With r2SCAN meta-GGA, we obtain for tetragonal Mo5Si3 (space group I4/mcm, #140) a volume of the conventional unit cell of 455.0 Å³ and a number of formula units Z of 4.

Calculations on HfRh3 (space group Pm-3m) with SCAN yield a unit-cell volume (Z = 1) of 58.96 Å³.